First-principles data

According to r2SCAN meta-GGA, HLa2N3Ti (Immm, No. 71) has a theoretical energy band gap of 0.29 eV. At the r2SCAN+rVV10 level, Pb4SnTe5 (I4/mmm, No. 139) shows an enthalpy of formation of -0.45 eV/atom. At the r2SCAN meta-GGA level, Cu2Nd4O7 (C2/m, No. 12) shows a vibrational free energy at 50 K of 51 meV per atom, a vibrational free energy at 100 K of 48 meV per atom, a vibrational free energy at 200 K of 35 meV per atom, a vibrational free energy at 298 K of 12 meV per atom, a vibrational free energy at 600 K of -95 meV per atom and a vibrational free energy at 1000 K of -294 meV per atom. At the r2SCAN with spin–orbit coupling level, n-type carriers in Ag2IF·H2O (P2_1, No. 4) shows a Seebeck coefficient α for a doping density of 1e+18/cm³ at 600 K of -423 uV/K, a Seebeck coefficient α for a doping density of 1e+19/cm³ at 600 K of -231 uV/K and a Seebeck coefficient α for a doping density of 1e+20/cm³ at 600 K of -82 uV/K. At the r2SCAN+U level, NiO12Te4 (P1, No. 1) shows a K/G of 1.40, a compressional wave velocity of 5.82 km s⁻¹, a transverse acoustic velocity of 3.52 km s⁻¹, an average sound velocity of 3.89 km s⁻¹, a T_Debye of 502 K and a minimum lattice contribution to the thermal conductivity of 1.3 W/(m·K). According to r2SCAN meta-GGA, Pd8Zn (I4/mmm, No. 139) has a lowest ω_opt(Γ) (< 0 if imaginary) of 112.4 cm^-1. According to r2SCAN meta-GGA, Na3Ag(CO3)2 (C2/m) has a mean Na Bader volume of 8.4 Å3, a mean Ag Bader volume of 18.2 Å3, a mean C Bader volume of 3.3 Å3 and a mean O Bader volume of 15.1 Å3. According to r2SCAN meta-GGA, Co2Ge2Ho (I4/mmm, No. 139) (remark: metallic, and in good metals electrons carry most of the heat) has an electronic thermal conductivity at 300 K from the Wiedemann–Franz law (PBEsol) of 42 W/(m·K), a K/G of 1.72, a compressional wave velocity of 4.96 km s⁻¹, a transverse acoustic velocity of 2.84 km s⁻¹, an average sound velocity of 3.15 km s⁻¹, a T_Debye of 376 K and a minimum lattice contribution to the thermal conductivity of 0.95 W/(m·K). According to r2SCAN meta-GGA, GeO4Ti (I-4m2, No. 119) ((110) biaxial strain, ε = -2.4%) (remark: without LO-TO splitting) has a top zone-centre optical mode of 780 cm^-1. At the r2SCAN+rVV10 level, ordered Cd0.75Zn0.25Se (P-43m, No. 215) shows a mean atomic volume of 26.8 Å³ per atom. According to r2SCAN+U, CoO6SrTe (C2, No. 5) has an elastic stiffness constant C11 of 243 GPa, an elastic stiffness constant C12 of 103 GPa, an elastic stiffness constant C13 of 59.5 GPa, an elastic stiffness constant C22 of 236 GPa, an elastic stiffness constant C23 of 59.0 GPa and an elastic stiffness constant C33 of 130 GPa. According to HSE06+D3(BJ), Hf4S2Se5Te (P3m1, No. 156) has a DOS within ~0.4 eV of E_F of 0.128 states/eV per atom. According to HSE06 with spin–orbit coupling, hole transport in α-O8P2Zn3 has a Seebeck coefficient α for a doping density of 1e+18/cm³ at 600 K of 765 uV/K, a Seebeck coefficient α for a doping density of 1e+19/cm³ at 600 K of 567 uV/K, a Seebeck coefficient α for a doping density of 1e+20/cm³ at 600 K of 369 uV/K and a Seebeck coefficient α for a doping density of 1e+21/cm³ at 600 K of 181 uV/K. At the r2SCAN with spin–orbit coupling level, CdO8S2Sr (P-3, No. 147) shows a spin splitting ΔE_VB of 0.00 meV, a spin-splitting parameter α of the valence band of 0.00 eV Å, a spin splitting of the conduction band of 0.00 meV and a coefficient α of the linear-in-k spin splitting in the conduction band of 0.00 eV Å. At the r2SCAN+U level, AlLa2O6V (P2_1/c, No. 14) shows a ΔE to next VB (same spin) of 0.00 eV. At the HSE06 hybrid DFT level, PaS6Sr2Tb (P2_1/c, No. 14) (remark: 4f levels left out) shows a theoretical minimum direct band gap of 3.20 eV, a theoretical E_g^SOC of 2.96 eV and a theoretical lowest direct energy gap with spin–orbit effects of 2.96 eV. At the r2SCAN meta-GGA level, Y4Ge7 (C2221) shows a distance between nearest germanium atoms of 2.45 Å and an Y–Ge nearest-neighbor distance of 2.97 Å. According to r2SCAN+U, FrCo3O6 (C2/m) has a V_zz at the Fr nucleus of -49.1 ×10²¹ V/m² and a η_Q(Fr) of 0.05. According to r2SCAN meta-GGA, Ba4O12Pd3Y (R-3m, No. 166) has an electronic DOS at the Fermi energy of 0.44 per eV per atom. According to r2SCAN meta-GGA, Cu4Mg (I4/m, No. 87) has an electronic DOS at the Fermi energy of 0.29 per eV per atom. At the r2SCAN+rVV10 level, the Ni (111)–Si2N2O (110) (sinoite structure) interface shows a separation between the metal and substrate slabs of 1.77 Å. According to r2SCAN+rVV10, Sc2SeSi (Cmcm, No. 63) has a mean atomic volume of 19.0 Å³ per atom. According to r2SCAN+rVV10 shifted to the HSE06 gap, Nd2PmRb3S6 (C2/m, No. 12) has a long-wavelength limit of the optical refractive index n_∞ of 2.16, a high-frequency dielectric constant of 4.66, a refractive index n (λ = 589 nm) of 2.27, a long-wavelength birefringence of 0.105, a birefringence value (Δn) at λ = 589 nm of 0.133 and a constringence of 14. At the r2SCAN+U level, BaMoO3 (P4/mmm, No. 123) shows a frequency-pressure slope of the highest phonon mode of 8.1 cm-1/GPa, a mode gamma of the highest-energy phonon of 2.52, a min. Grüneisen γ (modes ≥ 50 cm-1) of 0.95 and an incompressibility of 175 GPa. According to r2SCAN meta-GGA, K2TlVSe4 (I-42m) (+1% uniaxial strain along [001]) has a lowest ω_opt(Γ) (< 0 if imaginary) of 42.09 cm^-1. At the r2SCAN meta-GGA level, Sc2Rh2In (Immm) shows an imaginary part of the interband dielectric function at 3 eV of 17 and an imaginary part of the interband dielectric function at 5 eV of 7.9. According to r2SCAN meta-GGA, Ga3W2Zn9 (P-3m1, No. 164) has a mean atomic volume of 15.8 Å³ per atom. According to r2SCAN meta-GGA, LaPdAuSn2 (P21/m) has an imaginary part of the interband dielectric function at 0.5 eV of 73, an imaginary part of the interband dielectric function at 0.75 eV of 37, an imaginary part of the interband dielectric function at 1 eV of 22, an imaginary part of the interband dielectric function at 1.25 eV of 19, an imaginary part of the interband dielectric function at 1.5 eV of 24 and an imaginary part of the interband dielectric function at 2 eV of 18. According to r2SCAN meta-GGA, Al10La2Ni (I4/mmm, No. 139) has an imaginary part of the interband dielectric function at 3 eV of 21 and an imaginary part of the interband dielectric function at 5 eV of 6.7. At the r2SCAN meta-GGA level, Al3Mn4Ti2 (P-3m1, No. 164) shows a slope of ln(magnetic moment) vs. ln(volume) of 1.44 and a bulk modulus of 91.0 GPa. According to r2SCAN+rVV10, C14H28Cu2O20 (P-1) has a K/G of 2.28, a compressional wave velocity of 5.13 km s⁻¹, a transverse acoustic velocity of 2.70 km s⁻¹, an average sound velocity of 3.02 km s⁻¹, a T_Debye of 446 K and a minimum lattice contribution to the thermal conductivity of 1.4 W/(m·K). According to DFT (PBEsol), Nb4CoSi (P4/mcc) has a mean atomic volume of 15.6 Å³ per atom.